| Compound | Space group | Method | Theoretical onset above band gap [eV] | Onset of direct absorption at 10 per μm [eV] | Direct absorption at 589 nm [per μm] | Efficiency of an ideal solar cell 0.5 μm thick by direct absorption [%] |
|---|---|---|---|---|---|---|
| monoclinic MoSn<sub>2</sub>Sr<sub>3</sub>O<sub>9</sub> | C2/m | r2SCAN+U shifted to the HSE06 gap | 1.59 | 4.48 | 0.091 | 2.0 |
| γ-In2Se3 | P61 | r2SCAN+rVV10 shifted to the HSE06 gap | 0.15 | 2.98 | 0.98 | 19.8 |
| orthorhombic Bi<sub>2</sub>AlNa<sub>3</sub> | Ibam | r2SCAN shifted to the HSE06 gap + SOC | 0.37 | 1.35 | 31 | 1.3 |
| monoclinic Ba<sub>2</sub>P<sub>7</sub>I | P2<sub>1</sub>/m | r2SCAN+rVV10 shifted to the HSE06 gap | 0.37 | 2.86 | 0.00 | 8.0 |
| orthorhombic PuSr<sub>3</sub>N<sub>4</sub> | Fmm2 | r2SCAN shifted to the HSE06 gap | 0.38 | 1.91 | 17 | 22.0 |
| hexagonal RaNaSb | P-62m | r2SCAN+rVV10 shifted to the HSE06 gap | 0.09 | 2.02 | 12 | 29.7 |
| orthorhombic InS | Pnnm | r2SCAN shifted to the HSE06 gap | 0.34 | 2.77 | 0.00 | 9.6 |
| Rb2ZnSnBr6 | R-3 | r2SCAN+rVV10 shifted to the HSE06 gap | 0.73 | 2.86 | 0.00 | 4.6 |